Compound & Space group & Case & Method & Remark & Result \\
\hline
Ca2Pt4GaGe3 & P-4m2 & - & r2SCAN & - & states at the Fermi level 0.51 per eV per atom \\
Mg4Rh3Cu & I4/mmm & - & r2SCAN & - & width of hyperbolic range 0.00 eV; mean interband ε2 from 800 to 2500 nm 35 \\
CrFe3Ir12 & P4/mmm & - & r2SCAN & - & volume 13.8 Å³ per atom \\
RbBiMnSe3 & P21/m & - & r2SCAN+rVV10 & - & nearest neighbours (Mn–Se) 2.51 Å; nearest neighbours (Bi–Se) 2.77 Å; nearest neighbours (Rb–Se) 3.45 Å \\
Na4La2Br9 & P-3c1 & - & r2SCAN+rVV10 & - & mean Bader basin volume (Na) 9.6 Å³; mean Bader basin volume (La) 23.8 Å³; mean Bader basin volume (Br) 42.7 Å³ \\
BaIn2As2 & R-3m & - & r2SCAN+rVV10 & - & quadrupole coupling size (In) 189 MHz; highest NQR line (In) 31.4 MHz; field gradient Vzz (As) -8.37 ×10²¹ V/m²; field gradient's asymmetry (As) 0.00; quadrupole coupling size (As) 62.9 MHz; highest NQR line (As) 31.5 MHz \\
ZrPd4Sb & Cmmm & - & r2SCAN & - & states at the Fermi level per eV per atom of its element (Zr 4d) 0.76; states at the Fermi level per eV per atom of its element (Pd 4d) 0.16; states at the Fermi level per eV per atom of its element (Sb 5s) 0.054; states at the Fermi level per eV per atom of its element (Sb 5p) 0.29 \\
CaCoNiAs2 & I-4m2 & - & r2SCAN + SOC & - & spin magnetisation 0.24 T \\
Rb2GeTe2Se & C2/m & - & r2SCAN+rVV10 & - & energy above hull 15 meV/atom; cohesive energy 3.08 eV/atom; density 4.15 g/cm³; formation energy with spin-orbit coupling -0.838 eV/atom \\
Cd2NiTeO6 & P21/c & - & HSE06 & - & sizes of the largest moments within atomic spheres (Ni) 1.73 μB \\
Li2Ti6O13 & C2/m & interstitial O & HSE06 & - & transition level above valence band (+1/0) 1.80 eV; transition level below conduction band (+1/0) 2.83 eV; transition level above valence band (0/-2) 2.50 eV; transition level below conduction band (0/-2) 2.13 eV \\
BaBi2Al2O7 & R32 & +0.75% biaxial strain in the (0001) plane & r2SCAN & without LO-TO splitting & top optical phonon 943 cm⁻¹ \\
NiZn8Ga2 & C2/m & - & r2SCAN & - & interband ε2 (0.5 eV) 112; interband ε2 (0.75 eV) 87; interband ε2 (1 eV) 69; interband ε2 (1.25 eV) 52; interband ε2 (1.5 eV) 40; interband ε2 (2 eV) 32 \\
BiTa7O19 & P-6c2 & Ta_Bi defect, in the growth environment that most promotes this defect & r2SCAN with HSE06 band edges & - & formation energy with Fermi level at valence band top (charge +2) -3.59 eV; formation energy with Fermi level at valence band top (charge +1) -0.06 eV; formation energy with Fermi level at valence band top (charge 0) 4.29 eV \\
Sr2Au7Ga & P-4m2 & - & r2SCAN & - & states at Fermi level with spin-orbit coupling 0.40 per eV per atom \\
Er2CoAl3 & P63/mmc & - & r2SCAN & - & shear modulus 66 GPa; Young's modulus 160 GPa \\
Na3UF7 & Cm & - & r2SCAN+U shifted to the HSE06 gap & - & onset of direct absorption at 1 per μm 4.84 eV; calculated onset above band gap 1.26 eV; onset of direct absorption at 10 per μm 7.06 eV; direct absorption at 589 nm 0.00 per μm; efficiency of an ideal solar cell 0.5 μm thick by direct absorption 0.1 % \\
Li6Co2OF11 & P1 & - & r2SCAN+U & - & hole mass (at 12° from the normal to the bc plane) 20 m_e; hole mass (at 15° from b) 44 m_e \\
BaSbH & R3m & - & HSE06 & - & calculated smallest direct gap 1.681 eV \\
Cs2PuO2Br4 & P21/c & - & r2SCAN+U & - & magnetisation 0.075 T \\
RbCa2Nb3O10 & P4/mmm & holes & HSE06 + SOC & - & Seebeck coefficient at 600 K (doping 1e+18 per cm³) 789 μV/K; Seebeck coefficient at 600 K (doping 1e+19 per cm³) 591 μV/K; Seebeck coefficient at 600 K (doping 1e+20 per cm³) 392 μV/K; Seebeck coefficient at 600 K (doping 1e+21 per cm³) 190 μV/K \\
Fe3Co2Ni3 & P3m1 & Mn_Fe defect (site 1 of 3), doped with 16.7% manganese & optB86b-vdW & - & density of states within about 0.4 eV of the Fermi level 1.311 states/eV per atom; spin polarisation near the Fermi level -20.07 %; net spin moment of the cell 19.36 μB; largest spin moment on one atom 2.302 μB \\
Pb2ZnF6 & P42/ncm & - & r2SCAN & - & gap slope with pressure 26.0 meV/GPa; calculated gap slope with log volume -1.60 eV; calculated least direct gap slope with log volume -1.60 eV; hydrostatic bulk modulus 61.4 GPa \\
Fe6Pd5Pt & Immm & - & r2SCAN & - & states at Fermi level with spin-orbit coupling 0.62 per eV per atom \\